* orthorhombic SrScAsH2 [Cmcm], absolute temperature 600 K: DFT (r2SCAN) phonon thermal conductivity along the a axis 6.1 W/(m K), b-direction phonon thermal conductivity kph 3.3 W/(m K), κL,c 4.7 W/(m K)
* monoclinic CaPO3 [P21/c], absolute temperature 600 K: DFT (r2SCAN) κL 2.1 W/(m K), κL (isotopically pure) 2.1 W/(m K), lattice thermal conductivity at a grain size of 100 nm 1.8 W/(m K), lattice contribution to the thermal diffusivity 0.89 mm²/s, heat capacity at constant volume (Cv) 2.37 MJ/(m³ K), heat-capacity-weighted anharmonic linewidth (% of frequency) 5.2
* tetragonal Hf2ZrNi4Bi2Sb2 [I-42m], absolute temperature 600 K: DFT (r2SCAN) κL 3.6 W/(m K), κL (isotopically pure) 3.7 W/(m K), lattice thermal conductivity at a grain size of 100 nm 2.4 W/(m K), lattice contribution to the thermal diffusivity 1.8 mm²/s, heat capacity at constant volume (Cv) 1.99 MJ/(m³ K), heat-capacity-weighted anharmonic linewidth (% of frequency) 1.6
* monoclinic Ca2MgN2 [P21/c], absolute temperature 600 K: DFT (r2SCAN) phonon thermal conductivity along the a axis 3.0 W/(m K), b-direction phonon thermal conductivity kph 3.8 W/(m K), κL,c 3.9 W/(m K)